r2SCAN + spin-orbit coupling predicts that n-type carriers in BBeLiO3 (space group P-1) has a maximum S²σ/τ at 600 K for abs(S) ≥ 100 μV/K of 9.7 ×10¹⁰ W/(m K² s).
r2SCAN + spin-orbit coupling gives hole transport in Bi2HfMgNi2 (space group I-42d) (remark: The undoped crystal's own electrons and holes change the coefficient by 10 μV/K or more up to 10¹⁸ per cm³ at 300 K, up to 10¹⁹ at 600 K and up to 10²⁰ at 900 K, and the second set's often at heavier doping and lower temperature too. Those values hang on the gap, and on giving electrons and holes the same relaxation time. HSE06 gives these bands a gap of 0.26 eV) a maximum S²σ/τ at 300 K for abs(S) ≥ 100 μV/K of 2.9 ×10¹⁰ W/(m K² s) and a maximum S²σ/τ at 600 K for abs(S) ≥ 100 μV/K of 18 ×10¹⁰ W/(m K² s).